TiIrCuAl (F-43m, #216) by MACE-MPA-0 (machine-learned potential) => unit cell volume (16 atoms) 227.3 Å³, volume per atom 14.21 Å³
Bi<sub>8</sub>O<sub>9</sub>Se<sub>3</sub> (Imm2, #44) by PBEsol => volume of the conventional unit cell (40 atoms) 732.8 Å³, volume per atom 18.32 Å³